Q: What does GGA-PBEsol give for V$_4$AuSiC$_2$ in P$\bar{6}$m2, hexagonal?
A: The bulk resistivity at room temperature is 32.4 μΩ cm.

Q: What does r2SCANh give for Ti$_{15}$VS$_{32}$ in C2/m, monoclinic?
A: The ΔE$_f$ is -1.49 eV/atom.

Q: What does HSE give for GePN$_3$ in P2$_1$, monoclinic?
A: The BTE-calculated a-axis lattice thermal conductivity κ$_L$ at room temperature at the HSE06 level is 56.66 W/(m K), the lattice thermal conductivity along the b axis at room temperature from the Boltzmann transport equation with HSE06 is 65.83 W/(m K), the c-axis lattice thermal conductivity at room temperature from the Boltzmann transport equation with HSE06 is 52.75 W/(m K), the thermal-conductivity-weighted median phonon mean free path at room temperature from HSE06 BTE calculations is 390.5 nm, the orientation-averaged phonon thermal conductivity at room temperature excluding phonon-isotope scattering (BTE with the HSE06 hybrid functional) is 60.84 W/(m K) and the fractional four-phonon scattering rate Γ$_4$/Γ$_{tot}$ of heat-carrying phonons at room temperature from the HSE06 Boltzmann transport equation (BTE) is 3.3 %.

Task: estimate the r²SCAN result for Li4Y3ThS8 in R-3m.
Answer: average partial charge on lithium by Bader partitioning 0.91 e, average partial charge on yttrium by Bader partitioning 1.96 e, average partial charge on thorium by Bader partitioning 2.24 e and average partial charge on sulfur by Bader partitioning -1.47 e

Q: What does BEEF-vdW give for LuCuO2 in P63/mmc (remark: doubtful)?
A: The harmonic average of the effective mass of holes over crystal directions is 6.128 m_0.

Q: What does PBE0 give for Cu$_2$ZnSiTe$_2$Se$_2$ in C2, monoclinic?
A: The E$_g$ (PBE0) is 1.98 eV.

Q: What does r²SCAN give for the (11$\bar{2}$0) face of TaCo$_3$ in P6$_3$/mmc, hexagonal?
A: The surface formation energy is 2.66 J m-2.

Q: What does r²SCAN give for Hf$_4$C$_2$BiS in P$\bar{6}$m2, hexagonal?
A: The free-carrier plasma energy without interband screening is 4.56 eV, the minimum unscreened plasma energy over polarizations is 2.63 eV, the energy of the lowest-lying plasmon is 19.83 eV, the plasmonic quality factor −ε$_1$/ε$_2$ at 633 nm is 0.22, the solar absorptance α$_s$ (opaque) is 42 % and the light transmittance τ$_v$ of a 10 nm layer is 29 %.